Calculated properties

PBEsol run on BaCaSe2 in P4/mmm, no. 123 finished: Hill-averaged shear modulus GH = 26.31 GPa, Young's modulus E in the Hill approximation = 66.00 GPa, largest normal-mode wavenumber at the simulation cell's Brillouin-zone center = 164.7 cm^-1, mixing energy relative to BaSe and CaSe in the Fm-3m structure = 102.2 meV atom⁻¹, VRH Poisson's ratio = 0.254, speed of sound (longitudinal, polycrystalline) = 4.207 km/s
PET-MAD-S 1.6 (machine-learned potential) run on F6GeKLa in P3, no. 143 finished: Hill-averaged shear modulus GH = 22.45 GPa, Young's modulus E in the Hill approximation = 57.10 GPa, elastic stiffness c11 = 74.21 GPa, elastic stiffness c12 = 25.78 GPa, elastic stiffness c13 = 20.04 GPa, elastic stiffness c33 = 95.70 GPa
PET-OMat-S (machine-learned potential) run on N8Si3Zr3 in R3, no. 146 finished: Hill-averaged shear modulus GH = 73.99 GPa, Young's modulus E in the Hill approximation = 190.7 GPa, elastic stiffness c11 = 218.0 GPa, elastic stiffness c12 = 91.68 GPa, elastic stiffness c13 = 104.2 GPa, elastic stiffness c33 = 352.0 GPa
PBEsol run on Fe3NiPd2Pt2 in I4mm, no. 107, m/n superlattice, m = 1, n = 1 finished: Hill-averaged shear modulus GH = 97.98 GPa, Young's modulus E in the Hill approximation = 255.4 GPa, VRH Poisson's ratio = 0.303, speed of sound (longitudinal, polycrystalline) = 5.159 km/s, transverse wave speed cT in a polycrystalline solid = 2.740 km/s, Debye temperature from elastic constants = 385.8 K
PET-OMAD-S (machine-learned potential) run on Sc4Hf4BiAs3 in I4mm finished: Hill-averaged shear modulus GH = 38.67 GPa, Young's modulus E in the Hill approximation = 102.4 GPa, largest normal-mode wavenumber at the simulation cell's Brillouin-zone center = 246.1 cm^-1, mixing energy relative to ScHfBi and ScHfAs in the P4/nmm structure = 31.13 meV atom⁻¹, VRH Poisson's ratio = 0.324, speed of sound (longitudinal, polycrystalline) = 4.060 km/s
MACE-MPA-0 (machine-learned potential) run on Al3Ru4Ti in I4/mmm, no. 139 finished: Hill-averaged shear modulus GH = 116.8 GPa, Young's modulus E in the Hill approximation = 292.8 GPa, elastic stiffness c11 = 344.4 GPa, elastic stiffness c12 = 133.1 GPa, elastic stiffness c13 = 108.5 GPa, elastic stiffness c33 = 389.9 GPa
PET-OMat-S (machine-learned potential) run on Cu3InFe2S6 in C2 (remark: not the ground state) finished: Hill-averaged shear modulus GH = 23.11 GPa, Young's modulus E in the Hill approximation = 60.94 GPa, largest normal-mode wavenumber at the simulation cell's Brillouin-zone center = 322.9 cm^-1, mixing energy relative to CuInS2 and CuFeS2 in the P-4m2 structure = 1.107 meV atom⁻¹, VRH Poisson's ratio = 0.318, speed of sound (longitudinal, polycrystalline) = 4.451 km/s
Stillinger-Weber (force field) run on Hg2SSe2Zn in Imm2, no. 44 finished: Hill-averaged shear modulus GH = 23.84 GPa, Young's modulus E in the Hill approximation = 63.61 GPa, VRH Poisson's ratio = 0.334, speed of sound (longitudinal, polycrystalline) = 3.641 km/s, transverse wave speed cT in a polycrystalline solid = 1.818 km/s, Debye temperature from elastic constants = 207.1 K